Simulation summary

r2SCAN meta-GGA gives Sr₃Au₂Zn₂P₄ (P3̄m1) a states at the Fermi level per eV per atom of its element (Sr 4d) of 0.091, a states at the Fermi level per eV per atom of its element (Au 5d) of 0.009, a states at the Fermi level per eV per atom of its element (Zn 3d) of 0.001 and a states at the Fermi level per eV per atom of its element (P 3p) of 0.022.